compound, space group, theory, result
Ba3LaY2Cu6O14, Fmm2, r2SCAN, calculated band gap 0.0 eV
FrH2I, Pmmn, r2SCAN+rVV10 shifted to the HSE06 gap, onset of direct absorption at 1 per μm 5.43 eV; calculated onset above band gap 0.15 eV; onset of direct absorption at 10 per μm 5.57 eV; direct absorption at 589 nm 0.00 per μm; efficiency of an ideal solar cell 0.5 μm thick by direct absorption 0.0 %